* trigonal PtTlAsO6 (space group P312, trigonal): HSE computed smallest direct gap 2.010 eV
* orthorhombic ZnCd2Se3 (space group Imm2, orthorhombic): HSE06 + spin-orbit coupling electrical conductivity per relaxation time σ/τ of the undoped material at 900 K 0.00021 ×10¹⁸ per Ω m s
* tetragonal PdIrY2 (space group P4/mmm, tetragonal): r²SCAN Re εr at 633 nm wavelength -5.4, optical dielectric constant (imaginary part, 633 nm) 9.1
* monoclinic Zr2In2Ag2TeSe5 (space group Pm, monoclinic): GGA-PBEsol atomic volume 25 Å^3/atom
* As2Te3(001)/Bi2Te2Se(0001) junction: r2SCAN+rVV10 with HSE06 band edges VBO (As2Te3 − Bi2Te2Se) 0.629 eV, CBO (As2Te3 − Bi2Te2Se) 0.998 eV
* amorphous Si22Ge19Te59: r2SCAN+rVV10 (remark: a learned potential made the glass) volumetric mass density 4.731 g/cm^3, E 21.695 GPa, average coordination number 2.820, mean bond distance 2.590 Å, energy of formation from the elements 0.038 eV/atom
* cubic Cu2Mo (space group Fd-3m, cubic), fixed MoNi2 cell: r2SCAN-L computed Eg 0.0 eV
* rhombohedral AlRu4Zr2Sc (space group R-3m, rhombohedral): r²SCAN reflectivity (450 nm) 47 %, reflectivity (550 nm) 48 %, reflectivity (633 nm) 43 %, reflectivity (650 nm) 43 %
* monoclinic Hf5Se8 (space group C2/m, monoclinic): r2SCAN+rVV10 ρ_calc 8.42 g/cm^3, E_hull (compound itself excluded from the hull) 17 meV per atom, cohesive energy per atom 5.71 eV/atom, N(EF) 0.33 per eV per atom
* tin sitting on gallium or indium sites where the In0.25Ga0.75N layer meets the underlying GaN(0001), at a coverage of 2.85 × 10¹⁴ atoms cm⁻²: r²SCAN energy to transfer the dopant from the GaN interior to the interface -0.29 eV, energy to transfer the dopant from the In0.25Ga0.75N interior to the interface -0.02 eV, partitioning energy (bulk In0.25Ga0.75N minus bulk GaN) -0.26 eV
* orthorhombic Co2SeO3F2 (space group Pnma, orthorhombic), evaluated at temperature T = 600 K: r2SCAN+U frequency at which the normalised accumulated lattice thermal conductivity for 100 nm crystallites reaches 50% 66 cm^-1, frequency at which the normalised accumulated lattice thermal conductivity for 100 nm crystallites reaches 90% 241 cm^-1
* rhombohedral Lu2SiSe (space group R-3m, rhombohedral): GGA-PBEsol (remark: without LO-TO splitting) highest phonon wavenumber at q = 0 (without LO–TO splitting) 321 cm^-1